Computed values

At the DFT-r2SCAN level, hexagonal KNbMo2Si6N12 (P-62m) (temperature: 300) shows a share of the heat-carrying phonons' scattering that is by four-phonon collisions at 300 K by the Boltzmann equation in r2SCAN of 4.3 % and a free path beyond which half of the heat is carried at 300 K by the Boltzmann equation in r2SCAN of 82.8 nm.
At the r²SCAN+rVV10 level, orthorhombic AgGeSbO5 (Pna21) (temperature: 300) shows a share of the heat-carrying phonons' scattering that is by four-phonon collisions at 300 K by the Boltzmann equation in r2SCAN of 20.2 % and a free path beyond which half of the heat is carried at 300 K by the Boltzmann equation in r2SCAN of 1.3 nm.